DFT results

| Formula | Space group | Functional | Result |
|---|---|---|---|
| Ti2MoRu3 | P4/mmm | PBEsol | conventional cell volume 85.19 Å³; number of formula units Z 1 |
| W4Nb4Zr2TaHf | Pmm2 | PBEsol | cell volume V 221.5 Å³; number of formula units Z 1; volume per atom 18.46 Å³ |
| Ge3Si | I-42d | r²SCAN | unit cell volume (16 atoms) 353.6 Å³ |
| Mg2LuLiSi2 | P-3m1 | r²SCAN | unit cell volume (Z = 1) 112.5 Å³ |
| In3PAs2 | Imm2 | MACE-MPA-0 (machine-learned potential) | cell volume (Z = 2) 342.3 Å³ |
| Th5CuPO9 | P-3m1 | r²SCAN | unit cell volume 485.8 Å³; number of atoms in the cell 32 |
| ScSH | P-6m2 | r2SCAN+D3(BJ)-ATM | cell volume V 36.88 Å³; number of formula units Z 1 |
| C15 V2Ta | - | r²SCAN | volume of the conventional unit cell (Z = 8) 358.0 Å³ |
| cubic RhLiO2 | - | PBE | unit cell volume (Z = 16) 628.8 Å³; volume per atom 9.824 Å³ |
| YGeBi | Cmcm | r2SCAN+rVV10 | volume of the unit cell 303.6 Å³; number of atoms in the cell 12 |
| Os2BeSi2 | I4/mmm | PBEsol | cell volume V (Z = 2) 120.8 Å³ |
| Bi2SrO6 | P-31m | PBE | unit cell volume 149.4 Å³; number of formula units Z 1 |
| sulvanite Cu3VS4 | P-43m | r²SCAN | cell volume 155.5 Å³; number of atoms in the cell 8 |
| monazite-type strontium selenate | - | vdW-DF3-opt2 | unit cell volume (Z = 4) 349.0 Å³ |
| Ga2Al2As3Bi | Pm | PBE+D3(BJ) | cell volume V (8 atoms) 200.0 Å³; volume per atom 25.00 Å³ |
| Al8As7Sb | Pm | MACE-MPA-0 (machine-learned potential) | unit cell volume 385.8 Å³; number of atoms in the cell 16 |